First-principles data

When graţianite (Bi2MnS4) is calculated with r2SCAN shifted to the HSE06 gap, the n(0) is 3.10, the high-frequency relative permittivity is 9.62, the refractive index n (λ = 589 nm) is 3.58, the double refraction at long wavelengths is 0.220, the Δn at 589 nm is 0.259 and the direct-transition absorption onset at α = 1 × 10⁴ cm⁻¹ is 2.32 eV.
When Cs2NaPrF6 [Fm-3m] is calculated with r2SCAN shifted to the HSE06 gap (remark: 4f levels left out), the n(0) is 1.50, the high-frequency relative permittivity is 2.26, the refractive index n (λ = 589 nm) is 1.51, the Abbe number Vd is 81, the direct-transition absorption onset at α = 1 × 10⁴ cm⁻¹ is 8.92 eV and the calculated absorption edge offset above Eg is 0.05 eV.
We ran r2SCAN shifted to the HSE06 gap on Li3HfV2S6 [C2/m, No. 12] and found that its n(0) is 2.85, its high-frequency relative permittivity is 8.10, its refractive index n (λ = 589 nm) is 2.64, its double refraction at long wavelengths is 0.787, its Δn at 589 nm is 0.807 and its direct-transition absorption onset at α = 1 × 10⁴ cm⁻¹ is 1.18 eV.
We ran r2SCAN shifted to the HSE06 gap on PaO(OH)Se [P21/m, No. 11] and found that its n(0) is 3.11, its high-frequency relative permittivity is 9.68, its refractive index n (λ = 589 nm) is 3.36, its double refraction at long wavelengths is 0.085, its Δn at 589 nm is 0.477 and its direct-transition absorption onset at α = 1 × 10⁴ cm⁻¹ is 1.34 eV.
We ran r2SCAN+U shifted to the HSE06 gap on Nd2NiO4 [I4/mmm, No. 139] and found that its n(0) is 2.15, its high-frequency relative permittivity is 4.61, its refractive index n (λ = 589 nm) is 2.20, its double refraction at long wavelengths is 0.095, its Δn at 589 nm is 0.098 and its direct-transition absorption onset at α = 1 × 10⁴ cm⁻¹ is 4.23 eV.
We ran r2SCAN shifted to the HSE06 gap on BaReH9 [Cmcm, No. 63] and found that its n(0) is 1.92, its high-frequency relative permittivity is 3.69, its refractive index n (λ = 589 nm) is 1.96, its double refraction at long wavelengths is 0.039, its Δn at 589 nm is 0.043 and its Abbe number Vd is 34.
When Sr3LaBi3 [P213, No. 198] is calculated with r2SCAN shifted to the HSE06 gap + SOC, the n(0) is 3.66, the high-frequency relative permittivity is 13.4, the refractive index n (λ = 589 nm) is 3.55, the direct-transition absorption onset at α = 1 × 10⁴ cm⁻¹ is 0.71 eV, the calculated absorption edge offset above Eg is 0.08 eV and the direct-transition absorption onset at α = 10 × 10⁴ cm⁻¹ is 1.32 eV.
We ran r2SCAN+rVV10 shifted to the HSE06 gap on C8H12FeK2N12 [R-3, No. 148] and found that its n(0) is 1.66, its high-frequency relative permittivity is 2.75, its refractive index n (λ = 589 nm) is 1.68, its double refraction at long wavelengths is 0.079, its Δn at 589 nm is 0.082 and its Abbe number Vd is 38.